Simulation summary

* cerium(III) oxychloride (CeOCl) (P4/nmm): r2SCAN+rVV10 net magnetic moment 0.3 μB per atom
* CeIr2B (P6222): PBE net magnetic moment 0.0 μB per atom